DFT results

Q: What does r²SCAN give for Ni8As (nickel arsenide) (space group I4/mmm)?
A: The formation energy is 0.0 eV/atom.

Q: What does a dielectric-dependent hybrid+SOC give for a BiScO3/SrTiO3 heterostructure on NdScO3(001)?
A: The valence band offset Ev(BiScO3) − Ev(SrTiO3) is 0.472 eV, the calculated Eg(BiScO3) is 3.494 eV and the calculated Eg(SrTiO3) is 3.332 eV.

Task: estimate the DD-r2SCANH with spin-orbit coupling result for KNa2Cu2AgP2 (space group P2/c).
Answer: calculated E_gap 1.2 eV

Task: estimate the r²SCAN result for the Sc-Ru-Zn compound Sc2RuZn3 (space group P6_3/mmc).
Answer: magnitude of the Ru quadrupole coupling constant 59.2 MHz, max. NQR freq. (Ru) 17.8 MHz, principal EFG component Vzz at the Zn site -4.45 ×10²¹ V/m², Zn quadrupolar asymmetry parameter ηQ 0.66, magnitude of the Zn quadrupole coupling constant 13.1 MHz and max. NQR freq. (Zn) 3.67 MHz

Q: What does r²SCAN give for Hf5N2 (hafnium nitride) (space group C2/c)?
A: The shear modulus of elasticity is 88 GPa and the Young's modulus of elasticity is 226 GPa.

Q: What does r2SCAN+U give for Fe2TiO5 (space group C2/c)?
A: The Bader volume averaged over Fe sites is 7.8 Å3, the Bader volume averaged over Ti sites is 6.8 Å3 and the Bader volume averaged over O sites is 12.3 Å3.

Task: estimate the PET-OMAD-S (machine-learned potential) result for WNbSi2 (tungsten niobium silicide) (space group P4mm).
Answer: lowest optical-branch frequency at the BZ center (negative for an imaginary mode) 160.3 cm⁻¹

Task: estimate the HSE06 result for KNaAgSb (potassium sodium silver antimonide) (space group P2_1/m).
Answer: calculated E_gap 1.4 eV

Q: What does r2SCAN+rVV10 give for AgCuHgGeSe4 (space group I-4) (evaluated at temperature T = 300 K)?
A: The median mean free path (MFP) of heat-conducting phonons is 7.5 nm, the median group speed of heat-conducting phonon modes is 1.3 km/s and the median phonon lifetime (heat-carrying modes) is 6.7 ps.

Task: estimate the r2SCAN+U result for Na7Co2O6 (sodium cobalt oxide) (space group Cc).
Answer: C11 69.8 GPa, C12 35.9 GPa, C13 31.0 GPa, C22 84.5 GPa, C23 35.9 GPa and C33 102 GPa

Task: estimate the r²SCAN result for Ca2LaPdPt2Sn3 (space group Amm2).
Answer: nearest-neighbour Pd–Sn distance 2.80 Å, nearest-neighbour Pt–Sn distance 2.82 Å, nearest-neighbour La–Pt distance 3.04 Å and nearest-neighbour Ca–Pd distance 3.06 Å

Q: What does the study of a defect (r2SCAN, against HSE06's band edges, with one trapped carrier's self-interaction removed) give for Se-site As (As(Se)) in ZnBeSe2 (zinc beryllium selenide) (space group Pna2_1)?
A: The E_form (mid-gap Fermi level, growth conditions favoring the defect) is 0.19 eV.

Q: What does r2SCAN+U give for the (10-11) surface of Cs2KVF6 (cesium potassium vanadium fluoride) (space group R-3m) (top layer a half-occupied layer of K, then Cs)?
A: The surface energy per unit area is 0.4 J/m^2.

Q: What does r2SCAN+rVV10 with HSE06 band edges give for a Te antisite on the Cd site (Te(Cd)) in Cd2TeSe (space group P-4m2) (remark: further charges may be stable)?
A: The N_unpaired (q = +2) is 0.00, the N_unpaired (q = +1) is 1 and the N_unpaired (q = 0) is 0.00.

Q: What does r2SCAN+D3(BJ) give for Hf2S3Te (space group C2/m)?
A: The formation energy is -1.7 eV/atom.

Q: What does r2SCAN+D3(BJ) give for rock-salt InN (space group Fm-3m) (+2.25% shear strain between [110] and [001])?
A: The strain-induced change in total energy is 2.703 meV/atom and the tangential stress is 3.069 GPa.

Q: What does r²SCAN give for AgTaTe3 (space group Cmcm)?
A: The formation energy is -0.3 eV/atom.

Q: What does r²SCAN give for the Ti-Al compound Ti4Al5 (space group I4/mmm)?
A: The number of electrons in occupied 3d states per Ti atom is 3.0, the titanium 3d band centre (filled states only, Fermi level at zero) is -1.36 eV, the number of electrons in occupied 3p states per Al atom is 2.3 and the aluminum 3p band centre (filled states only, Fermi level at zero) is -3.44 eV.

Q: What does r²SCAN give for the La-Rh-Ir compound La4RhIr2 (space group C2/m)?
A: The principal EFG component Vzz at the Rh site is -11.7 ×10²¹ V/m² and the Rh quadrupolar asymmetry parameter ηQ is 0.35.

Task: estimate the r²SCAN result for the Zr-Zn compound Zr3Zn (space group I4/mmm).
Answer: room-temperature resistivity 44 μΩ cm

Task: estimate the HSE06 result for Fr4ZnSb2 (francium zinc antimonide) (space group R-3m) (remark: without LO-TO splitting).
Answer: ω_max(Γ) 271 cm⁻¹

Q: What does r2SCAN+U give for CuMnRuO6 (space group C2/c)?
A: The magnitude of the Mn quadrupole coupling constant is 3.76 MHz, the max. NQR freq. (Mn) is 1.01 MHz, the principal EFG component Vzz at the Ru site is -4.04 ×10²¹ V/m², the Ru quadrupolar asymmetry parameter ηQ is 0.43, the magnitude of the Ru quadrupole coupling constant is 44.9 MHz and the max. NQR freq. (Ru) is 13.0 MHz.

Q: What does r2SCAN+rVV10 give for C12H14BrNO2 (space group P2_1)?
A: The n-type DOS effective mass is 14 mₑ, the effective density of states at the conduction band edge at room temperature is 1.3e+21 cm^-3, the energy distance from the lowest conduction band to the next is 0.00 eV, the hole effective mass mp* is 13 mₑ, the DOS effective mass m*_DOS (holes) is 7.2 mₑ and the valence band effective density of states Nv at room temperature is 4.8e+20 cm^-3.

Task: estimate the r²SCAN result for Sr2AgIn6 (space group P-3m1).
Answer: unscreened Drude plasma energy 4.93 eV, lowest of the three principal unscreened plasma energies 4.20 eV, energy of the lowest-lying plasmon 10.86 eV, −ε′/ε″ (633 nm) 0.86, total solar absorptance of an opaque surface 29 % and light transmittance τv of a 10 nm layer 29 %

Task: estimate the r2SCAN+rVV10 result for CuAlBrCl3 (space group P1).
Answer: distance to the convex hull 37 meV/atom, cohesive energy 3.53 eV/atom and volumetric mass density 3.12 g/cm3

Task: estimate the r2SCAN+rVV10 result for RbCu2TaSe4 (space group Ama2).
Answer: distance to the convex hull 0.0 meV/atom, cohesive energy 4.39 eV/atom, volumetric mass density 5.67 g/cm3 and formation enthalpy with spin-orbit coupling -0.854 eV/atom

Q: What does r²SCAN give for the Ba-Sr compound Ba2Sr7 (space group P-3m1)?
A: The C11 is 24.7 GPa, the C12 is 7.3 GPa, the C13 is 3.7 GPa, the C33 is 26.5 GPa, the C44 is 6.0 GPa and the C14 is 4.1 GPa.

Task: estimate the HSE06 result for RaTe2 (space group C2/c).
Answer: calculated E_gap 1.0 eV

Task: estimate the r2SCAN+rVV10 shifted to the HSE06 gap result for Cs2(OH)At (space group P2_1/m).
Answer: optical absorption edge at 1 μm⁻¹ (direct transitions only) 4.03 eV, calculated offset of the absorption onset above the band gap 0.13 eV, optical absorption edge at 10 μm⁻¹ (direct transitions only) 5.03 eV, coefficient of direct absorption for 589 nm light 0.00 per μm and ideal solar cell efficiency η (thickness L = 0.5 μm, direct absorption) 0.0 %

Task: estimate the SG4 result for NiAs-type IrSn (external pressure of 3 GPa).
Answer: DOS near EF (about ±0.2 eV) 0.386 states/eV per atom and mean Fermi velocity ⟨vF⟩ 7.920 10⁵ m/s

Task: estimate the HSE06+SOC result for In4Te3 (indium telluride) (space group Pnnm).
Answer: intrinsic a-axis conductivity per unit relaxation time (σa/τ) at room temperature 0.00017 ×10¹⁸ per Ω m s, intrinsic a-axis conductivity per unit relaxation time (σa/τ) at T = 600 K 0.031 ×10¹⁸ per Ω m s, intrinsic a-axis conductivity per unit relaxation time (σa/τ) at T = 900 K 0.27 ×10¹⁸ per Ω m s, intrinsic electrical conductivity in the b direction divided by the relaxation time at room temperature 0.00031 ×10¹⁸ per Ω m s, intrinsic electrical conductivity in the b direction divided by the relaxation time at 600 K 0.052 ×10¹⁸ per Ω m s and intrinsic electrical conductivity in the b direction divided by the relaxation time at 900 K 0.38 ×10¹⁸ per Ω m s

Q: What does HSE06 give for V2CoNi3 (space group P4/mmm) (remark: doubtful: the cell isn't fully relaxed)?
A: The calculated E_gap is 0.0 eV.